First-principles data

Within r2SCAN, VCuAl2 (P4/mmm) is found to have a field gradient Vzz (V) of 0.90 ×10²¹ V/m², a field gradient's asymmetry (V) of 0.00, a quadrupole coupling size (V) of 1.13 MHz, a highest NQR line (V) of 0.243 MHz, a field gradient Vzz (Cu) of 4.20 ×10²¹ V/m² and a field gradient's asymmetry (Cu) of 0.00.

NaRbCsP (P-3m1) was studied in r2SCAN+rVV10, where its field gradient Vzz (P) equals 0.188 ×10²¹ V/m² and its field gradient's asymmetry (P) equals 0.00.

kesterite ZnCu<sub>2</sub>GeS<sub>4</sub> was studied in r2SCAN, where its field gradient Vzz (Zn) equals -0.84 ×10²¹ V/m², its field gradient's asymmetry (Zn) equals 0.00, its quadrupole coupling size (Zn) equals 2.47 MHz, its highest NQR line (Zn) equals 0.741 MHz, its field gradient Vzz (Ge) equals -0.096 ×10²¹ V/m² and its field gradient's asymmetry (Ge) equals 0.00.

Within r2SCAN, TlCuHfSeS2 (Cmcm) is found to have a field gradient Vzz (Tl) of -7.88 ×10²¹ V/m², a field gradient's asymmetry (Tl) of 0.55, a field gradient Vzz (Cu) of 1.16 ×10²¹ V/m², a field gradient's asymmetry (Cu) of 0.10, a quadrupole coupling size (Cu) of 6.15 MHz and a highest NQR line (Cu) of 3.08 MHz.

Within r2SCAN, HfZnCu<sub>2</sub>S<sub>4</sub> (I-42m) is found to have a field gradient Vzz (S) of -2.78 ×10²¹ V/m², a field gradient's asymmetry (S) of 0.99, a quadrupole coupling size (S) of 4.67 MHz and a highest NQR line (S) of 2.69 MHz.

HgPbO (P4/nmm) was studied in r2SCAN+rVV10, where its field gradient Vzz (Pb) equals -24.8 ×10²¹ V/m², its field gradient's asymmetry (Pb) equals 0.00, its field gradient Vzz (O) equals 0.07 ×10²¹ V/m², its field gradient's asymmetry (O) equals 0.00, its quadrupole coupling size (O) equals 0.041 MHz and its highest NQR line (O) equals 0.012 MHz.

Within r2SCAN, Ga<sub>2</sub>AuPdBa (P4/nmm) is found to have a field gradient Vzz (Ba) of -0.52 ×10²¹ V/m², a field gradient's asymmetry (Ba) of 0.00, a quadrupole coupling size (Ba) of 2.99 MHz, a highest NQR line (Ba) of 1.50 MHz, a field gradient Vzz (Pd) of -3.32 ×10²¹ V/m² and a field gradient's asymmetry (Pd) of 0.00.

Rb2BaPu3O12 (P-1) was studied in r2SCAN+U, where its field gradient Vzz (Rb) equals 1.65 ×10²¹ V/m², its field gradient's asymmetry (Rb) equals 0.28, its quadrupole coupling size (Rb) equals 5.31 MHz, its highest NQR line (Rb) equals 2.69 MHz, its field gradient Vzz (Ba) equals -4.07 ×10²¹ V/m² and its field gradient's asymmetry (Ba) equals 0.90.

Pd<sub>2</sub>NiK<sub>3</sub>O<sub>6</sub> (C2/m) was studied in r2SCAN+U, where its field gradient Vzz (Ni) equals -2.34 ×10²¹ V/m², its field gradient's asymmetry (Ni) equals 0.06, its quadrupole coupling size (Ni) equals 9.16 MHz and its highest NQR line (Ni) equals 4.58 MHz.

Li2BaSbH (Cmcm) was studied in r2SCAN, where its field gradient Vzz (Li) equals 0.035 ×10²¹ V/m², its field gradient's asymmetry (Li) equals 0.26, its quadrupole coupling size (Li) equals 0.034 MHz, its highest NQR line (Li) equals 0.017 MHz, its field gradient Vzz (Ba) equals 11.3 ×10²¹ V/m² and its field gradient's asymmetry (Ba) equals 0.89.

AlVNb (Pnma) was studied in r2SCAN, where its field gradient Vzz (Nb) equals -2.53 ×10²¹ V/m², its field gradient's asymmetry (Nb) equals 0.34, its quadrupole coupling size (Nb) equals 19.6 MHz, its highest NQR line (Nb) equals 3.23 MHz, its field gradient Vzz (V) equals 3.34 ×10²¹ V/m² and its field gradient's asymmetry (V) equals 0.29.

ZnB2S4O16 (P21/c) was studied in r2SCAN, where its field gradient Vzz (Zn) equals -3.56 ×10²¹ V/m², its field gradient's asymmetry (Zn) equals 0.49, its quadrupole coupling size (Zn) equals 10.5 MHz, its highest NQR line (Zn) equals 3.02 MHz, its field gradient Vzz (B) equals 0.48 ×10²¹ V/m² and its field gradient's asymmetry (B) equals 0.59.

Within r2SCAN, NbAl12 (Im-3) is found to have a field gradient Vzz (Nb) of 0.00 ×10²¹ V/m², a field gradient Vzz (Al) of -2.15 ×10²¹ V/m², a field gradient's asymmetry (Al) of 0.42, a quadrupole coupling size (Al) of 7.61 MHz and a highest NQR line (Al) of 2.21 MHz.

Mn<sub>6</sub>ScP<sub>4</sub> (P-6m2) was studied in r2SCAN, where its field gradient Vzz (Sc) equals -0.85 ×10²¹ V/m², its field gradient's asymmetry (Sc) equals 0.94, its quadrupole coupling size (Sc) equals 4.55 MHz and its highest NQR line (Sc) equals 0.881 MHz.

Within r2SCAN, Al<sub>4</sub>Ag<sub>4</sub>Ba<sub>3</sub> (I-43m) is found to have a field gradient Vzz (Al) of -0.27 ×10²¹ V/m², a field gradient's asymmetry (Al) of 0.00, a quadrupole coupling size (Al) of 0.963 MHz and a highest NQR line (Al) of 0.289 MHz.

MoZrHf<sub>4</sub> (C2/m) was studied in r2SCAN, where its field gradient Vzz (Zr) equals -5.04 ×10²¹ V/m², its field gradient's asymmetry (Zr) equals 0.99, its quadrupole coupling size (Zr) equals 21.4 MHz, its highest NQR line (Zr) equals 5.69 MHz, its field gradient Vzz (Mo) equals 5.17 ×10²¹ V/m² and its field gradient's asymmetry (Mo) equals 0.69.

Pt<sub>5</sub>TaTi<sub>6</sub> (P2/m) was studied in r2SCAN, where its field gradient Vzz (Ta) equals -5.33 ×10²¹ V/m², its field gradient's asymmetry (Ta) equals 0.30, its quadrupole coupling size (Ta) equals 409 MHz and its highest NQR line (Ta) equals 86.8 MHz.

Within r2SCAN+U, CoFeO<sub>5</sub>P (Pnma) is found to have a field gradient Vzz (P) of -1.15 ×10²¹ V/m² and a field gradient's asymmetry (P) of 0.28.

Within r2SCAN+U, RuMnLaCaO<sub>6</sub> (Pc) is found to have a field gradient Vzz (Ca) of -2.18 ×10²¹ V/m², a field gradient's asymmetry (Ca) of 0.16, a quadrupole coupling size (Ca) of 2.15 MHz, a highest NQR line (Ca) of 0.460 MHz, a field gradient Vzz (La) of -11.1 ×10²¹ V/m² and a field gradient's asymmetry (La) of 0.35.

Within r2SCAN, HfTi2S (Cmcm) is found to have a field gradient Vzz (Hf) of 23.3 ×10²¹ V/m², a field gradient's asymmetry (Hf) of 0.04, a quadrupole coupling size (Hf) of 1900 MHz, a highest NQR line (Hf) of 407 MHz, a field gradient Vzz (Ti) of -2.43 ×10²¹ V/m² and a field gradient's asymmetry (Ti) of 0.24.

Eu2(CN2)Br2 (C2/m) was studied in r2SCAN, where its field gradient Vzz (Eu) equals 5.28 ×10²¹ V/m², its field gradient's asymmetry (Eu) equals 0.72, its quadrupole coupling size (Eu) equals 115 MHz, its highest NQR line (Eu) equals 31.9 MHz, its field gradient Vzz (C) equals -4.11 ×10²¹ V/m² and its field gradient's asymmetry (C) equals 0.05.

PuIn<sub>2</sub>NaBr<sub>6</sub> (R3) was studied in r2SCAN+U, where its field gradient Vzz (Na) equals 0.166 ×10²¹ V/m², its field gradient's asymmetry (Na) equals 0.31, its quadrupole coupling size (Na) equals 0.417 MHz and its highest NQR line (Na) equals 0.212 MHz.

AmScRa<sub>2</sub>O<sub>6</sub> (Fm-3m) was studied in r2SCAN, where its field gradient Vzz (O) equals 3.48 ×10²¹ V/m², its field gradient's asymmetry (O) equals 0.00, its quadrupole coupling size (O) equals 2.15 MHz and its highest NQR line (O) equals 0.646 MHz.

Within r2SCAN+U, Ni2P2O7 (C2/m) is found to have a field gradient Vzz (Ni) of 4.26 ×10²¹ V/m², a field gradient's asymmetry (Ni) of 0.15, a quadrupole coupling size (Ni) of 16.7 MHz, a highest NQR line (Ni) of 8.37 MHz, a field gradient Vzz (P) of 6.55 ×10²¹ V/m² and a field gradient's asymmetry (P) of 0.01.

Within r2SCAN, Ag<sub>4</sub>BaS<sub>3</sub> (Cmcm) is found to have a field gradient Vzz (Ba) of -5.48 ×10²¹ V/m², a field gradient's asymmetry (Ba) of 0.68, a quadrupole coupling size (Ba) of 31.3 MHz and a highest NQR line (Ba) of 16.8 MHz.

Within r2SCAN+rVV10, K<sub>2</sub>RbCs<sub>3</sub>H<sub>6</sub> (C2/m) is found to have a field gradient Vzz (Rb) of 2.85 ×10²¹ V/m², a field gradient's asymmetry (Rb) of 0.43, a quadrupole coupling size (Rb) of 9.21 MHz, a highest NQR line (Rb) of 4.75 MHz, a field gradient Vzz (K) of 0.92 ×10²¹ V/m² and a field gradient's asymmetry (K) of 0.10.

Within r2SCAN, MgPd2Cu (I4/mmm) is found to have a field gradient Vzz (Mg) of -0.04 ×10²¹ V/m², a field gradient Vzz (Cu) of -0.32 ×10²¹ V/m², a field gradient's asymmetry (Cu) of 0.00, a quadrupole coupling size (Cu) of 1.71 MHz and a highest NQR line (Cu) of 0.856 MHz.

AgCsGeF<sub>6</sub> (P312) was studied in r2SCAN, where its field gradient Vzz (Ge) equals 0.111 ×10²¹ V/m², its field gradient's asymmetry (Ge) equals 0.00, its quadrupole coupling size (Ge) equals 0.525 MHz, its highest NQR line (Ge) equals 0.088 MHz, its field gradient Vzz (F) equals 12.8 ×10²¹ V/m² and its field gradient's asymmetry (F) equals 0.25.

AgCu<sub>7</sub> (C2/m) was studied in r2SCAN, where its field gradient Vzz (Ag) equals 1.29 ×10²¹ V/m² and its field gradient's asymmetry (Ag) equals 0.65.

C14H10CdO6 (P2/c) was studied in r2SCAN+rVV10, where its field gradient Vzz (Cd) equals -9.31 ×10²¹ V/m² and its field gradient's asymmetry (Cd) equals 0.17.

CsNiScS3 (P21/m) was studied in r2SCAN+rVV10, where its field gradient Vzz (Cs) equals -10.1 ×10²¹ V/m², its field gradient's asymmetry (Cs) equals 0.57, its quadrupole coupling size (Cs) equals 0.839 MHz, its highest NQR line (Cs) equals 0.174 MHz, its field gradient Vzz (Ni) equals 2.35 ×10²¹ V/m² and its field gradient's asymmetry (Ni) equals 0.72.

Within r2SCAN, RuMgSi (Pnma) is found to have a field gradient Vzz (Mg) of -0.66 ×10²¹ V/m², a field gradient's asymmetry (Mg) of 0.39, a quadrupole coupling size (Mg) of 3.18 MHz, a highest NQR line (Mg) of 0.928 MHz, a field gradient Vzz (Ru) of -7.61 ×10²¹ V/m² and a field gradient's asymmetry (Ru) of 0.08.